Computed values

| formula | symmetry | case | functional | remark | result |
|---|---|---|---|---|---|
| ordered WTiTe2.5Se1.5 | Pm | - | HSE06 | doubtful: it includes the strain energy of another functional's geometry | ΔHf -0.56 eV per atom |
| Cs2RbAmF6 | R-3m | - | r2SCAN shifted to the HSE06 gap | - | lowest photon energy with direct absorption coefficient α_dir ≥ 1 μm⁻¹ 7.07 eV; theoretical absorption edge offset above Eg 3.34 eV; lowest photon energy with direct absorption coefficient α_dir ≥ 10 μm⁻¹ 7.66 eV; direct absorption coefficient at 589 nm 0.00 per μm; theoretical maximum power conversion efficiency of a 0.5 μm thick solar cell from direct absorption 0.1 % |
| La2Rh2Au | Cmmm | - | r2SCAN | - | total DOS at the Fermi energy calculated with SOC 0.61 per eV per atom |
| GePdSr2 | R3m | - | r2SCAN+rVV10 | - | exfoliation energy per unit area 36.1 meV Å⁻²; E_exf 152 meV atom⁻¹; monolayer DOS at EF 0.40 per eV per atom; Φ_monolayer 2.67 eV; monolayer thickness excluding van der Waals radii 3.71 Å |
| ordered Mg0.2Hg0.8Te | I-4 | (1 2 0) surface | r2SCAN | - | surface energy σ 0.19 J m-2 |
| ordered Sr0.25Ca0.75O | Pm-3m | - | r2SCAN shifted to the HSE06 gap | - | long-wavelength refractive index 1.82; ε∞ 3.31; real part of the complex refractive index at 589 nm 1.85; Vd 41; lowest photon energy with direct absorption coefficient α_dir ≥ 1 μm⁻¹ 5.10 eV; theoretical absorption edge offset above Eg 0.08 eV |
| Cl5HgPt | C2/c | - | r2SCAN+rVV10 | - | reflectivity (450 nm) 20 %; reflectivity (550 nm) 16 %; reflectivity (633 nm) 14 %; reflectivity (650 nm) 14 % |
| Al2Ca5O14Si3 | C2/c | (0 1 0) surface, terminated by 2 O (out of 8 O), with 6 O (out of 8 O) and Ca beneath, from the bulk band edges | r2SCAN | - | E_vac − E_CBM 0.47 eV |
| CaH4O8P2 | P-1 | - | r2SCAN | - | 1s orbital population per H atom (occupied states) 0.4; occupied H 1s band center relative to the valence band maximum -7.34 eV; 3p orbital population per P atom (occupied states) 1.1; occupied P 3p band center relative to the valence band maximum -5.01 eV; 2p orbital population per O atom (occupied states) 5.1; occupied O 2p band center relative to the valence band maximum -2.73 eV |
| KCd4As3 | R-3m | - | r2SCAN+rVV10 | - | wavelength of the reflectance dip 540 nm; reflectance R(λ_dip) 32 % |
| Fe2GePd8 | C2/m | - | r2SCAN | - | ΔHf -0.22 eV per atom |
| K2Na2NpO4 | C2/m | - | r2SCAN+U | - | volume per atom 17.7 Å³/atom |
| SrCaCdGa | F-43m | - | HSEsol | without LO-TO splitting | highest-frequency Γ mode without LO–TO splitting 161 cm-1 |
| NaPdBr4 | P21/c | - | r2SCAN+rVV10 | - | exfoliation energy per unit area 15.0 meV Å⁻²; E_exf 69 meV atom⁻¹; monolayer E_vac − E_VBM 6.77 eV; single-layer electron affinity 5.98 eV |
| WP2 | Cmc21 | holes | HSE06 with spin–orbit coupling | - | 600 K Seebeck coefficient when doped to 1e+18 carriers per cubic centimeter 3 μV K⁻¹; 600 K Seebeck coefficient when doped to 1e+19 carriers per cubic centimeter 3 μV K⁻¹; 600 K Seebeck coefficient when doped to 1e+20 carriers per cubic centimeter 3 μV K⁻¹; 600 K Seebeck coefficient when doped to 1e+21 carriers per cubic centimeter 6 μV K⁻¹ |
| C14H12CdN8S2 | C2/c | - | r2SCAN+rVV10 | - | C46 0.2 GPa |